DFT results

GeSn2Te2Se (C2) by r2SCAN meta-GGA -> volume per atom 30 Å³/atom
RbNaTiO3 (Cmcm) by r2SCAN meta-GGA -> volume per atom 15 Å³/atom
BaMgPt2Al (I-4m2, #119) by PET-MAD-S 1.6 (machine-learned potential) -> volume per atom 22 Å³/atom
Fe7Co (Pmmm) by r2SCAN meta-GGA -> volume per atom 12 Å³/atom